DFT results

formula; space group; case; method; result
orthorhombic Co5LaP2; Immm; -; r2SCAN; "colour parameter L* 79; colour parameter a* 0.00; b* (CIELAB color) 5; CIELAB chroma C* 5"
rhombohedral VCrMn2Te6; R3; -; HSE06; theoretical band gap 0.00 eV
tetragonal ordered Ba0.5Sr0.5F2; P4/mmm; temperature: 300 K; r2SCAN; "percentage ratio of third-order to harmonic forces under classical thermal sampling 22; 100 × τ_4ph⁻¹/τ_total⁻¹ for heat-carrying modes 9; percentage of lattice thermal conductivity from wave-like tunnelling 4"
TaRu3IrCo3; P-4m2; -; vdW-DF3-opt2; DOS within ~0.4 eV of E_F 1.179 states/eV per atom